r2SCAN meta-GGA predicts that the (1 0 0) surface of BaPd2SnSb (barium palladium tin antimonide) [P2_1/m, No. 11] has a surface energy per unit area of 0.75 J/m2. r2SCAN+rVV10 gives C18H18ClN3O4 [P1, No. 1] an energy separation between the two highest valence bands of 0.08 eV. DFT (PBEsol) predicts that Au substituting for Ag (14-fold site) in Sc4ZrAg3 [P4/mmm] (1 in 12) has an average DOS within approximately ±0.4 eV of the Fermi level of 1.076 states/eV per atom. r2SCAN meta-GGA predicts that Bi2Sc4PSe [P2/m, No. 10] has a B_0 of 77 GPa. DD-RSH-CAM with spin-orbit coupling gives GaSe2 (gallium selenide) [P2_1/c, No. 14] a calculated bandgap difference (lowest direct − fundamental, DD-RSH-CAM) of 0.00 eV. SevenNet-0 (machine-learned potential) gives Cu2InGaSe4 (copper indium gallium selenide) [I-4, No. 82] (ε_[110] = +1%, uniaxial) an E(ε) − E(0) of 0.339 meV/atom and an applied uniaxial stress (σ > 0 for tension) of 0.457 GPa. HSE06 + spin-orbit coupling predicts that the junction between Ga0.5Al0.5As and GaAs grown on GaAs(001) has a conduction-band offset (second layer minus the first layer) of -0.361 eV, a valence-band offset (first layer minus the second layer) of -0.291 eV, a calculated bandgap of the first layer of 1.956 eV and a calculated bandgap of the second layer of 1.304 eV. As measured, the interface of GaAs with Al0.5Ga0.5As has a valence band offset of 0.21 eV (in size, optical). r2SCAN meta-GGA gives Y3ScRu4 [P4/mmm] a formation enthalpy of -0.34 eV atom⁻¹. r2SCAN+U predicts that La2MnO6 [C2/c] (at 300 K) has a phonon frequency at which cumulative κ_lat reaches 50% of the total of 57 cm-1 and a phonon frequency at which cumulative κ_lat reaches 90% of the total of 258 cm-1. r2SCAN meta-GGA predicts that ScTiB4 (scandium titanium boride) [P6/mmm, No. 191] has a N(E_F) of 0.24 per eV per atom. r2SCAN+rVV10 gives a-Ga28Se72 (at.%) (remark: a learned potential made the glass) a material density of 4.58 g/cm3. r2SCAN+rVV10 gives C18H14MnN8O4 [P-1] an energy above the hull (EAH) of 344 meV/atom, a cohesive energy per atom of 5.07 eV atom⁻¹ and a D_calc of 1.48 g/cm3. r2SCAN meta-GGA predicts that BaLaGaO4 [P21/m] has a first-neighbor distance r(Ga–O) of 1.84 angstrom, a first-neighbor distance r(La–O) of 2.41 angstrom and a first-neighbor distance r(Ba–O) of 2.58 angstrom. r2SCAN+rVV10 predicts that C18H20O [P-1, No. 2] has an electron occupation of the 2p subshell per carbon atom of 2.9, a centroid of the occupied C 2p PDOS (E_VBM = 0) of -4.79 eV, an electron occupation of the 1s subshell per hydrogen atom of 0.7, a centroid of the occupied H 1s PDOS (E_VBM = 0) of -5.46 eV, an electron occupation of the 2p subshell per oxygen atom of 4.2 and a centroid of the occupied O 2p PDOS (E_VBM = 0) of -4.72 eV. r2SCAN meta-GGA gives the (0 0 1) surface of zincospiroffite (Zn2Te3O8) (O-terminated, with Te beneath) a surface energy per unit area of 0.38 J/m2. r2SCAN with HSE06 band edges predicts that the point defect C_O in Sc6TeO12 [R-3, No. 148] (on the 18f position with (x, y, z) = (0.03, 0.19, 0.88)) has a full width at half maximum of the emission band at room temperature for electron capture at charge +2 of 0.85 eV. r2SCAN meta-GGA predicts that calcium metavanadate [C2/m, No. 12] has an elastic modulus c11 of 38.4 GPa, an elastic modulus c12 of 8.1 GPa, an elastic modulus c13 of 21.2 GPa, an elastic modulus c22 of 186 GPa, an elastic modulus c23 of 40.1 GPa and an elastic modulus c33 of 69.7 GPa. rVV10 predicts that dry ice (carbon dioxide) (P = 4 GPa) has an effective mass of electrons of 0.77 m_e. DFT-LDA gives TiTaSi (titanium tantalum silicide) [P4/nmm, No. 129] a formation enthalpy of -0.54 eV atom⁻¹. r2SCAN meta-GGA predicts that LaCu2In2 [C2/m] has a worst-axis ρ_0λ of 17.9 ×10⁻¹⁶ Ω m². r2SCAN meta-GGA predicts that HfTiSbAs [P-3m1] (remark: metallic, and in good metals electrons carry most of the heat) has a ratio of bulk modulus to shear modulus of 1.81, a P-wave velocity V_P of 4.83 km s⁻¹, a transverse elastic wave velocity v_t of 2.72 km s⁻¹, a mean sound speed of 3.03 km s⁻¹, a Debye temperature of 330 K and a minimal lattice thermal conductivity (k_min) of 0.77 W m⁻¹ K⁻¹. r2SCAN meta-GGA gives ScRuRhSi2 (scandium ruthenium rhodium silicide) [I-4m2, No. 119] a real relative permittivity (n² − k²) at 633 nm of 4.1 and an imaginary part of the dielectric function at 633 nm of 22. r2SCAN+U gives BaNiMo2O8 (barium nickel molybdenum oxide) [R-3, No. 148] (at 300 kelvin) a single-grain lattice thermal conductivity κ_l (a axis, 100 nm grain) of 1.7 W m⁻¹ K⁻¹, a lattice contribution to the thermal conductivity along b within one grain of size 100 nm of 1.7 W m⁻¹ K⁻¹ and an intragranular κ_lat along the c axis (grain size 100 nm) of 1.1 W m⁻¹ K⁻¹. r2SCAN+U predicts that ScGeMoO6 [P4_2nm, No. 102] has an rms displacement of Sc along c at 298 K of 0.060 angstrom, an rms displacement of Sc perpendicular to c at 298 K of 0.068 angstrom, an rms displacement of Ge along c at 298 K of 0.053 angstrom, an rms displacement of Ge perpendicular to c at 298 K of 0.058 angstrom, an rms displacement of Mo along c at 298 K of 0.050 angstrom and an rms displacement of Mo perpendicular to c at 298 K of 0.055 angstrom.